DFT results

cubic cobalt aluminum silicide Co2AlSi (Fm-3m, No. 225), +1.6% (110) biaxial strain; PBEsol+DMFT; electronic heat capacity coefficient γ: 22.324 mJ/(mol K²)
tetragonal intermetallic Hf8Co (I4/mmm, No. 139); PBEsol+DMFT; electronic heat capacity coefficient γ: 32.274 mJ/(mol K²)
tetragonal intermetallic CrCuAl(001) surface (P4/nmm, No. 129), 8.4-Å-thick slab; PBEsol+DMFT; electronic heat capacity coefficient γ: 5.901 mJ/(mol K²)
LaCu3O4 (Pm-3n), at 4 GPa; PBEsol+DMFT; electronic heat capacity coefficient γ: 10.848 mJ/(mol K²)
tetragonal lead bismuth niobium oxide Pb2BiNbO6 (P4/mmm, No. 123); PBEsol+DMFT; electronic heat capacity coefficient γ: 4.32 mJ/(mol K²)
tetragonal nickel tin sulfide Ni5SnS2 (I4/mmm, No. 139), lattice fixed to that of Ni5GeS2; PBEsol+DMFT; electronic heat capacity coefficient γ: 12.592 mJ/(mol K²)
tetragonal intermetallic CoNiCu (I4mm, No. 107); PBEsol+DMFT; electronic heat capacity coefficient γ: 56.40 mJ/(mol K²)
hexagonal yttrium niobium boride YNb2B6 (P6/mmm, No. 191); PBEsol+DMFT; electronic heat capacity coefficient γ: 5.265 mJ/(mol K²)